vdW-DF-cx run on ZrNiSi3 (Cmmm) finished: density of states within about 0.2 eV of the Fermi level = 0.205 states/eV per atom